First-principles data

AgSn₂Sb₃ (Cc) was studied in r2SCAN+rVV10, where its average vacancy-set energy equals 0.79 eV.
Ce₃Co₂Si₄ (C2/m) was studied in r2SCAN, where its average vacancy-set energy equals 1.78 eV.
Within r2SCAN, Ca₄PtGe₃ (Imm2) is found to have an average vacancy-set energy of 1.40 eV.
Within r2SCAN, L12 TaIr3 (Pm-3m) is found to have an average vacancy-set energy of 2.97 eV.
Within r2SCAN, Mn5Pd2 (Immm) is found to have an average vacancy-set energy of 1.61 eV.